DFT results

Task: estimate the B3LYP result for AgBiP$_{2}$Se$_{6}$ (R$\bar{3}$) (remark: it relaxed far from the starting structure).
Answer: unit cell volume (hexagonal axes) 2904 Å³ and number of atoms in the cell 60

Q: What does MACE-MPA-0 (machine-learned potential) give for TaW5Nb (Fmm2)?
A: The unit cell volume (28 atoms) is 465.7 Å³.

Task: estimate the r²SCAN result for Tl$_{2}$Ba$_{2}$Si$_{2}$O$_{7}$ (R$\bar{3}$m).
Answer: unit cell volume (hexagonal axes, Z = 3) 813.5 Å³

Task: estimate the optB86b-vdW result for AgSc$_{2}$AsSe$_{2}$ (I$\bar{4}$m2).
Answer: unit cell volume (Z = 2) 330.4 Å³